{"formula": "C14H18O2", "sg": "P-1", "xc": "r²SCAN+rVV10", "volume of the conventional unit cell (68 atoms) [Å³]": 553.5, "volume per atom [Å³]": 8.140}
{"formula": "ordered Rb0.5Li0.5H", "sg": "P4/mmm", "xc": "r²SCAN", "unit cell volume [Å³]": 78.94, "number of atoms in the cell": 4}
{"formula": "ordered GeS0.5Se1.5", "sg": "P3m1", "xc": "PBE+D3(BJ)", "unit cell volume (6 atoms) [Å³]": 129.5}
{"formula": "ZnCdO2", "sg": "Cm", "xc": "r²SCAN", "volume of the unit cell [Å³]": 336.5, "number of formula units Z": 6, "volume per atom [Å³]": 14.02}
{"formula": "Ga3In4Sb7", "sg": "R3m", "xc": "PBEsol", "unit cell volume (hexagonal axes, Z = 3) [Å³]": 1345}
{"formula": "Mg3BaSe4", "sg": "P63/mmc", "xc": "LDA", "volume of the unit cell [Å³]": 362.5, "number of formula units Z": 2}
{"formula": "Al3BN2Sb2", "sg": "P3m1", "xc": "optB86b-vdW", "cell volume V [Å³]": 132.0, "number of formula units Z": 1}
{"formula": "Al3N2P", "sg": "P3m1", "xc": "r²SCAN", "volume of the conventional unit cell (6 atoms) [Å³]": 79.59}
{"formula": "Al3In2ScN6", "sg": "P31m", "xc": "MACE-MPA-0 (machine-learned potential)", "unit cell volume [Å³]": 155.0, "number of atoms in the cell": 12}
{"formula": "cotunnite HfO2", "sg": "Pnma", "xc": "MS-B86bl", "cell volume V [Å³]": 119.0, "number of formula units Z": 4}
{"formula": "MgTiAuAg", "sg": "F-43m", "xc": "rVV10", "unit cell volume (16 atoms) [Å³]": 285.2, "volume per atom [Å³]": 17.82}
{"formula": "LiNaFr2Se2", "sg": "P-4m2", "xc": "PET-MAD-S 1.6 (machine-learned potential)", "unit-cell volume [Å³]": 196.6, "number of formula units Z": 1, "volume per atom [Å³]": 32.77}
{"formula": "CdAs2", "sg": "Pna21", "xc": "PBEsol", "volume of the conventional unit cell (12 atoms) [Å³]": 322.9, "volume per atom [Å³]": 26.91}
{"formula": "MoAl", "sg": "Cmmm", "xc": "PBEsol", "unit cell volume [Å³]": 59.72, "number of atoms in the cell": 4}
{"formula": "Hf2InLiO6", "sg": "R3", "xc": "PBEsol", "unit cell volume (hexagonal axes, 30 atoms) [Å³]": 361.4, "volume per atom [Å³]": 12.05}
{"formula": "KSbF6", "sg": "P312", "xc": "HSE06", "conventional cell volume (8 atoms) [Å³]": 160.6, "volume per atom [Å³]": 20.08}